r2SCAN+rVV10 gives F4 N2 O2 Zn1 (P2<sub>1</sub>/c, monoclinic) a V/N of 11.7 A^3/atom.
r2SCAN predicts that Ag1 Ca1 Pd1 Sn1 (F-43m, cubic) has a V/N of 20.2 A^3/atom.
r2SCAN gives ZrTiNb2 (P4mm) a V/N of 19.2 A^3/atom.
r2SCAN+rVV10 gives Cl6 Na1 Sc1 Sr1 (P-31c, trigonal) a V/N of 26.8 A^3/atom.
MACE-MPA-0 (machine-learned potential) predicts that Heusler Co2MnGa (Fm-3m) (+0.8% uniaxial strain along [110]) has a V/N of 11.9 A^3/atom.
rev-vdW-DF2 gives Mo1 Se4 Sn1 (P2/m, monoclinic) a V/N of 23.5 A^3/atom.
r2SCAN+rVV10 predicts that K2BaInAs2 (Pmc21) has a V/N of 32.0 A^3/atom.
PBEsol gives At1 H4 N1 (Imm2, orthorhombic) (under biaxial strain of -1% in the (001) plane) a V/N of 16.7 A^3/atom.
r2SCAN predicts that Br3 Cl1 Cs1 Mg1 Rb1 (Imm2, orthorhombic) has a V/N of 34.0 A^3/atom.
LDA predicts that Cu2 Mg1 Sc1 (Fm-3m, cubic) has a V/N of 15.0 A^3/atom.
r2SCAN predicts that In2 Pt9 Y1 (P4/mmm, tetragonal) has a V/N of 16.5 A^3/atom.
r2SCAN gives Ca28 Ga11 (Imm2, orthorhombic) a V/N of 30.6 A^3/atom.